{"formula": "diamond cubic silicon", "sg": "Fd-3m, No. 227", "case": "sodium interstitial defect neighboring tin on a lattice site", "xc": "HSE06", "remark": "shallow levels aren't counted", "only stable defect charge [e]": 1}